Crystal	Space group	System	Functional	Result	experiment
La4SnCSb	Cmcm	-	DFT-r2SCAN	formation energy relative to the convex hull 54 meV atom⁻¹; cohesion energy 4.99 eV/atom; DOS at the Fermi level 0.52 per eV per atom; unrenormalized Sommerfeld coefficient γ_0 8.61 mJ/(mol K²); density 6.12 g/cm³; E_form (SOC) -0.827 eV/atom	-
MnFeAlB2	C2/m	-	PBEsol+DMFT	Sommerfeld coefficient 37.915 mJ/(mol K²)	-
Sc2IrO5	C2/c	-	PET-OMat, harmonic, at constant volume, on a structure that the potential relaxed and DFT didn't	constant-volume heat capacity C_V at 298 K (MLIP, harmonic approximation) 154.4 J/(mol K)	-
CdGaSbS	R3m	-	PET-OMAD-S (machine-learned potential)	lowest q = 0 optical phonon frequency ν_opt (minus sign if imaginary) 41.88 1/cm; average linear CTE at 300 K 7.521 10⁻⁶/K; α_⊥c(300 K) 9.720 10⁻⁶/K; linear thermal expansion coefficient parallel to the c axis at 300 K 3.123 10⁻⁶/K; Gruneisen gamma at 300 K 0.793; molar heat capacity at constant pressure and 300 K 94.64 J/(mol K)	-
MoRuNi	P21/m	-	PBEsol+DMFT	Sommerfeld coefficient 7.212 mJ/(mol K²)	-
InTeS	Cmcm	-	r2SCAN+rVV10	formation energy relative to the convex hull 84 meV atom⁻¹; cohesion energy 3.21 eV/atom; DOS at the Fermi level 0.16 per eV per atom; unrenormalized Sommerfeld coefficient γ_0 1.11 mJ/(mol K²); density 5.81 g/cm³; E_form (SOC) -0.466 eV/atom	-
Ca2Co2GeN	Immm	-	PBEsol+DMFT	Sommerfeld coefficient 12.390 mJ/(mol K²)	-
Y3FeB7	Cmcm	-	DFT-r2SCAN	formation energy relative to the convex hull 0.0 meV atom⁻¹; cohesion energy 6.09 eV/atom; DOS at the Fermi level 0.18 per eV per atom; unrenormalized Sommerfeld coefficient γ_0 4.6 mJ/(mol K²); density 5.30 g/cm³	-
Rh4Co	R-3m	(10-11) facet, 9.2 Å film	PBEsol+DMFT	Sommerfeld coefficient 36.905 mJ/(mol K²)	-
CaFeIn3O4	R-3m	-	PET-OMat, harmonic, on a structure that the potential relaxed and DFT didn't	upper edge divided by lower edge of the lowest-frequency gap in the phonon spectrum computed with a machine-learning force field (1 without a gap) 1.03; vibrational zero-point energy calculated with a machine learning force field 44.8 meV atom⁻¹; S_vib (298 K, MLIP) 253.8 J/(mol K)	-
ZrNiAu	I4mm	-	r2SCAN, harmonic	upper edge divided by lower edge of the lowest-frequency gap in the r2SCAN phonon spectrum (set to 1 without a gap) 1.05; zero-point energy E_ZP from r2SCAN phonons 24.7 meV atom⁻¹; vibrational entropy S_vib at 298 K (r2SCAN) 116.1 J/(mol K)	-
Ti5WZn4	P4/mmm	-	DFT-r2SCAN	formation energy relative to the convex hull 24 meV atom⁻¹; cohesion energy 3.93 eV/atom; DOS at the Fermi level 0.51 per eV per atom; unrenormalized Sommerfeld coefficient γ_0 12.1 mJ/(mol K²); density 7.29 g/cm³; E_form (SOC) -0.195 eV/atom	-
PtIn2 with Pb on 6 of 14 In sites	-	-	DFT-r2SCAN	relative formation volume ΔV_f/V_elements -1.94 %; ΔH_f -0.435 eV/atom; energy above the convex hull of competing phases 0.0103 eV/atom	-
CV2	P-3m1	-	PBEsol+DMFT	Sommerfeld coefficient 3.147 mJ/(mol K²)	VC0.5 (alloy, orthorhombic, Pbcn): Sommerfeld coefficient = 2.27 mJ/(mol K²)
Sc3HfIr4	I4/mmm	-	DFT-r2SCAN	formation energy relative to the convex hull 12 meV atom⁻¹; cohesion energy 6.96 eV/atom; DOS at the Fermi level 0.50 per eV per atom; unrenormalized Sommerfeld coefficient γ_0 9.52 mJ/(mol K²); density 13.33 g/cm³; E_form (SOC) -1.077 eV/atom	-
TiPtSi	P-62m	-	DFT-r2SCAN	lowest q = 0 optical phonon frequency ν_opt (minus sign if imaginary) 69.47 1/cm; average linear CTE at 300 K 8.337 10⁻⁶/K; Gruneisen gamma at 300 K 2.028; molar heat capacity at constant pressure and 300 K 67.95 J/(mol K); entropy at 298.15 K 84.54 J/(mol K)	-
Y3O4Cl	Cmcm	-	DFT-r2SCAN	50 K vibrational entropy 16.0 J/(mol K); 100 K vibrational entropy 53.6 J/(mol K); 200 K vibrational entropy 127.2 J/(mol K); 298 K vibrational entropy 188.0 J/(mol K); 600 K vibrational entropy 312.8 J/(mol K); 1000 K vibrational entropy 411.2 J/(mol K)	-
TiIrRhIn	I-4m2	-	PBEsol+DMFT	Sommerfeld coefficient 3.056 mJ/(mol K²)	-
Rb3AgZn2F9	P-3m1	-	DFT-r2SCAN	formation energy relative to the convex hull 18 meV atom⁻¹; cohesion energy 3.61 eV/atom; DOS at the Fermi level 0.17 per eV per atom; unrenormalized Sommerfeld coefficient γ_0 6.0 mJ/(mol K²); density 5.01 g/cm³	-
Nb2Mo5	I4/mmm	-	PBEsol+DMFT	Sommerfeld coefficient 10.332 mJ/(mol K²)	-
GaAl5N6	P31m	-	PET-OMAD-S (machine-learned potential)	lowest q = 0 optical phonon frequency ν_opt (minus sign if imaginary) 194.8 1/cm; average linear CTE at 300 K 3.349 10⁻⁶/K; Gruneisen gamma at 300 K 0.780; molar heat capacity at constant pressure and 300 K 190.2 J/(mol K); entropy at 298.15 K 136.6 J/(mol K)	-
ordered Mg0.5Cd0.5Se	P-4m2	-	harmonic phonons in HSE06 (as a correction to r2SCAN's)	HSE06 ratio of the top to the bottom of the first phonon gap (1 if gapless) 1.28; E_ZPE from HSE06 phonons 29.0 meV atom⁻¹; HSE06 vibrational entropy S_vib at 298 K 75.0 J/(mol K); heat capacity at 298 K in the harmonic approximation (HSE06) 47.0 J/(mol K)	-
CaPt3Si	I4mm	-	DFT-r2SCAN	formation energy relative to the convex hull 0.0 meV atom⁻¹; cohesion energy 5.77 eV/atom; DOS at the Fermi level 0.21 per eV per atom; unrenormalized Sommerfeld coefficient γ_0 2.50 mJ/(mol K²); density 12.21 g/cm³; E_form (SOC) -0.979 eV/atom	-
V4NiZn	P4/mmm	-	PBEsol+DMFT	Sommerfeld coefficient 20.424 mJ/(mol K²)	-